Calculated properties

Task: estimate the HSE12 result for InB3P4 [R3m] (at 10 GPa).
Answer: density of states within about 0.2 eV of the Fermi level 0.095 states/eV per atom

Q: What does HSE06 give for tetragonal Hf3Ru2Ir intermetallic [#123]?
A: The density of states within about 0.2 eV of the Fermi level is 0.318 states/eV per atom.